Task: estimate the r²SCAN+rVV10 result for Ba6As2P (P21/c).
Answer: volume 43.7 Å³ per atom

Task: estimate the r²SCAN+rVV10 with HSE06 band edges result for the monoclinic LaTaO4(100)/rhombohedral BiFeO3(11-20) interface.
Answer: valence offset (film less substrate) -1.43 eV and conduction offset (film less substrate) 0.18 eV

Task: estimate the HISS result for the (100) surface of K2AgVSe4 (Fddd) (4.4 Å film).
Answer: largest spin moment on one atom 2.505 μB

Task: estimate the HSE06 hybrid DFT result for interstitial H in In7GaP8 (F-43m) (remark: further charges may be stable).
Answer: transition level above valence band (+1/-1) 1.31 eV and transition level below conduction band (+1/-1) 0.09 eV

Task: estimate the r²SCAN+rVV10 with HSE06 band edges result for a tetragonal Ti5Si4(100) contact on monoclinic Y2SiO5(10-1) (remark: this method failed a lab check: a barrier's change between two metals on one substrate).
Answer: electron barrier 2.06 eV and hole barrier 4.50 eV

Q: What does r2SCAN meta-GGA give for CrFe4Co10Ge5 (R-3m)?
A: The formation energy is -0.19 eV per atom.

In experiments on Ti2N (P42/mnm), the density is 4.913 g/cm³ (X-ray density).
Task: estimate the r2SCAN meta-GGA result for Ti2N (P4/mmm).
Answer: density 4.94 g/cm³, energy above competing phases 112 meV/atom, cohesive energy 6.06 eV/atom and states at Fermi level 0.52 per eV per atom

Q: What does rVV10 give for MgAcSiBr (R-3m)?
A: The hole mass (harmonic mean over directions) is 0.598 m_e, the shear modulus (Hill average) is 20.61 GPa, the Young's modulus (Hill average) is 51.00 GPa, the elastic constant C11 is 79.07 GPa and the elastic constant C12 is 21.01 GPa.

Task: estimate the r2SCAN meta-GGA result for Li4P2O7 (P-1).
Answer: formation energy -2.54 eV per atom

Task: estimate the r2SCAN meta-GGA result for TaNbCN (R3m).
Answer: resistivity from phonons at 300 K (in the basal plane) 23.12 μΩ cm, resistivity from phonons at 300 K (along c) 66.48 μΩ cm, electron-phonon coupling constant λ 0.944 and electrons' mean free path at 300 K 3.166 nm

Task: estimate the HSE06 hybrid DFT result for interstitial Ta in rhombohedral YOF (R-3m) (remark: further charges may be stable).
Answer: transition level above valence band (+5/+3) 2.47 eV, transition level below conduction band (+5/+3) 4.17 eV, transition level above valence band (+3/+2) 3.63 eV, transition level below conduction band (+3/+2) 3.01 eV, transition level above valence band (+2/+1) 4.00 eV and transition level below conduction band (+2/+1) 2.65 eV

Q: What does r²SCAN+rVV10 shifted to the HSE06 gap give for C17H11IN6 (Cc)?
A: The calculated onset above band gap is 0.01 eV, the onset of direct absorption at 10 per μm is 3.54 eV, the direct absorption at 589 nm is 0.00 per μm and the efficiency of an ideal solar cell 0.5 μm thick by direct absorption is 16.6 %.

Task: estimate the r2SCAN meta-GGA result for VMoAs4 (Cm).
Answer: mean Bader charge (V) 1.14 e, mean Bader charge (Mo) 0.76 e and mean Bader charge (As) -0.48 e

Task: estimate the r²SCAN+rVV10 result for CsK2BS3 (Pmmn).
Answer: distance to the next valence band 0.06 eV

Q: What does r²SCAN with HSE06 band edges give for sulfur-site phosphorus (PS) in PbFCl-type NdSF?
A: The zero phonon line (hole capture at charge -1) is 1.37 eV, the relaxation energy (hole capture at charge -1) is 0.56 eV, the mean phonon energy (hole capture at charge -1) is 28 meV, the lower bound on the Huang Rhys factor (hole capture at charge -1) is 19.5, the classical barrier to nonradiative capture (hole capture at charge -1) is 0.29 eV and the emission peak if radiative (hole capture at charge -1) is 0.81 eV.

Q: What does MACE-MPA-0 (machine-learned potential) give for Ni2AgGe (P4/mmm) (remark: without LO-TO splitting)?
A: The highest zone-center phonon is 220 cm⁻¹.